First-principles data

The (131) face of monoclinic HfZr₅C₆ in C2/m (HfZr₅C₆-terminated, with HfZr₅C₆ beneath) was studied in r²SCAN, where its surface energy equals 1.74 J/m².
Within r²SCAN, the (118) face of tetragonal V₄MnFe₃ in P4/mmm is found to have a surface energy of 2.81 J/m².
Within vdW-DF3-opt1, the (100) face of monoclinic Pd₂InSb in P2₁/c (7.9 Å film) (remark: doubtful: it includes the strain energy of another functional's geometry) is found to have a surface energy of 1.27 J/m².
Within r²SCAN, the (001) face of beta-K2SO4-type K₂SeO₄ is found to have a surface energy of 0.27 J/m².
The (011̄5) face of rhombohedral V₃Mn₃Si₂ in R3m was studied in r²SCAN, where its surface energy equals 2.36 J/m².
The (110) face of tetragonal Ti₃WRu₂ in P4/mmm (4.3 Å film) was studied in r2SCAN+SOC (remark: doubtful: it includes the strain energy of another functional's geometry), where its surface energy equals 2.57 J/m².
Within r²SCAN, the (100) face of tetragonal ZnBe(SeO₄)₂ in P4̄ is found to have a surface energy of 0.44 J/m².
Within r²SCAN, the (010) face of orthorhombic CaGeN₂ in Pna2₁ is found to have a surface energy of 1.44 J/m².
Within r²SCAN, the (010) face of orthorhombic Ba₃Al₃Si₂ in Cmcm is found to have a surface energy of 0.56 J/m².
The (100) face of monoclinic Hf₂Ni₂Si₃ in C2/m (no spin) was studied in r²SCAN, where its surface energy equals 1.54 J/m².
The (0001) surface of Mg2Pd3Sn in P-3m1 (ending in half a plane of Sn over Pd) was studied in r²SCAN, where its surface energy equals 1.36 J/m².
Within r²SCAN, the (111) face of monoclinic Mn₂CrO₄ in C2/c (remark: may be polar) is found to have a surface energy of 1.37 J/m².
The (101) face of monoclinic MoMnC in P2/m was studied in r²SCAN, where its surface energy equals 2.10 J/m².
The (112̄0) face of rhombohedral LaYBiTe in R3m (4.5 Å film) was studied in r²SCAN, where its surface energy equals 0.77 J/m².
Within r²SCAN, the (103) surface of LiGdCuTe4 in Pmm2 is found to have a surface energy of 0.15 J/m².
Within r²SCAN, the (321) face of cubic Zr₃Ir₄Zn in Im3̄m is found to have a surface energy of 1.63 J/m².
The (001) face of monoclinic FrCdI₃ in C2/m (18.2 Å film) was studied in PBEsol, where its surface energy equals 0.05 J/m².
Within r²SCAN, the (011) face of orthorhombic CaMnO₃ is found to have a surface energy of 1.49 J/m².
Within PBEsol, the (101) face of tetragonal Mg₄NbRh₅ in P4/mmm (12.2 Å film) is found to have a surface energy of 2.12 J/m².
The (021) face of orthorhombic MnS in Ibam was studied in r²SCAN (remark: perhaps lowered by a distortion), where its surface energy equals 0.41 J/m².
The (110) face of cubic NdBi in Fm3̄m (NdBi-terminated, with NdBi beneath) was studied in r2SCAN+rVV10, where its surface energy equals 1.15 J/m².
Within r²SCAN, the (101) face of orthorhombic V₂P in Pnma is found to have a surface energy of 2.17 J/m².
The (111̄) face of monoclinic C₈H₈Br₂CoN₂S₂ in C2/c (H-terminated, with H and C beneath) was studied in r2SCAN+rVV10, where its surface energy equals 0.12 J/m².
Within r²SCAN, the (101̄1) face of hexagonal Hf₂TlC in P6₃/mmc is found to have a surface energy of 1.99 J/m².
Within PBEsol, the (110) face of monoclinic Mn₅Fe₂ in C2/c (7.9 Å film) (remark: doubtful) is found to have a surface energy of 3.53 J/m².
Within r²SCAN, the (100) face of cubic TaNiAl in F4̄3m (no spin) (remark: may be polar) is found to have a surface energy of 2.57 J/m².
Within HSE06, the (001) surface of Hf2Co3Si4 in P21/c (9.6 Å film) (remark: doubtful: it includes the strain energy of another functional's geometry) is found to have a surface energy of 2.49 J/m².
Within r2SCAN+rVV10, the (112̄) face of monoclinic Ag₂CdSnSeS₃ in Cm is found to have a surface energy of 0.55 J/m².
Within r²SCAN, the (202̄1) face of hexagonal Sc₂TaB₆ in P6/mmm is found to have a surface energy of 3.20 J/m².
Within r²SCAN, the (101) surface of LiCr3O(PO4)3 in P21/m is found to have a surface energy of 0.89 J/m².
The (021) face of orthorhombic CdGa₄As₂Se₄ in C222 was studied in r2SCAN+rVV10, where its surface energy equals 0.66 J/m².
The (01-12) surface of AgScSe2 in P3m1 was studied in r2SCAN+rVV10, where its surface energy equals 0.52 J/m².